Calculated properties

monoclinic SrHg2Sn2 (space group C2/m, #12) by r2SCAN, from the optical spectrum => plasma energy of the free electrons 2.86 eV
tetragonal CaIr2Ge2 (space group I4/mmm, #139) by r2SCAN, from the optical spectrum => plasma energy of the free electrons 4.34 eV
rhombohedral bismuth(II) oxide (BiO) (space group R-3m, #166) by r2SCAN+rVV10, from the optical spectrum => plasma energy of the free electrons 5.25 eV
Ca2NiIrN2 (space group P42/mnm) by r2SCAN+rVV10, from the optical spectrum => plasma energy of the free electrons 4.36 eV
trigonal Pt3Ga5Si (space group P3m1, #156) by r2SCAN, from the optical spectrum => plasma energy of the free electrons 6.86 eV
tetragonal MgPdCd (space group P4/nmm, #129), wavelength: 800, thickness: 10 by PBEsol, from the optical spectrum => plasma energy of the free electrons 6.32 eV
rhombohedral Li3MgPt2Ge2 (space group R3m, #160), wavelength: 633, thickness: 10 by PBEsol, from the optical spectrum => plasma energy of the free electrons 6.79 eV
tetragonal KSrBiBr2 (space group P4/nmm, #129) by r2SCAN, from the optical spectrum => plasma energy of the free electrons 4.14 eV